{"formula": "Pd9Mg2Cd", "sg": "P-3m1", "xc": "MS-B86bl", "formation energy [eV/atom]": -0.39}
{"formula": "La3ScO6", "sg": "R-3", "xc": "DFT-r2SCAN", "remark": "without LO-TO splitting", "highest-frequency Γ mode without LO–TO splitting [1/cm]": 565}
{"formula": "RbYbInTe3", "sg": "Cmcm", "xc": "r2SCAN+rVV10", "shortest In–Te distance [angstrom]": 2.77, "shortest Yb–Te distance [angstrom]": 3.17, "shortest Rb–Te distance [angstrom]": 3.69}
{"formula": "MgCu4Zn3", "sg": "P4/mmm", "xc": "DFT-PBEsol", "density of states N(E) averaged over approximately E_F ± 0.4 eV [states/eV per atom]": 0.254}
{"formula": "Zr4N5", "sg": "C2/m", "xc": "DFT-r2SCAN", "Drude plasma energy [eV]": 2.8, "rms Fermi velocity √⟨v_F²⟩ [×10⁶ m/s]": 0.41, "D(E_F) including both spins [per eV per atom]": 0.23, "dimensionless electron–phonon coupling (EPC) strength λ": 0.67, "electron-phonon coupling parameter for transport": 0.70, "phonon energy at which the cumulative transport electron-phonon coupling reaches half its total [meV]": 36}
{"formula": "ScVFe4", "sg": "F-43m", "xc": "r2SCAN + SOC", "spin contribution to the magnetization [T]": 0.89}
{"formula": "LaPd5Sn2", "sg": "Immm", "xc": "DFT-r2SCAN", "La 5d projected DOS at the Fermi level (states/eV per La atom)": 0.69, "La 4f projected DOS at the Fermi level (states/eV per La atom)": 0.088, "Pd 4d projected DOS at the Fermi level (states/eV per Pd atom)": 0.38, "Sn 5s projected DOS at the Fermi level (states/eV per Sn atom)": 0.054, "Sn 5p projected DOS at the Fermi level (states/eV per Sn atom)": 0.66}
{"formula": "Hf4RhAu", "sg": "P4/mmm", "xc": "DFT-r2SCAN", "Bader volume averaged over Hf sites [Å³]": 17.5, "Bader volume averaged over Rh sites [Å³]": 22.2, "Bader volume averaged over Au sites [Å³]": 24.6}